Calculated properties

SrCaSn (001) (Pnma) covered by CuBS2 (103) (I-42d) by r2SCAN+rVV10 with HSE06 band edges => valence offset (film less substrate) -1.77 eV, conduction offset (film less substrate) 0.35 eV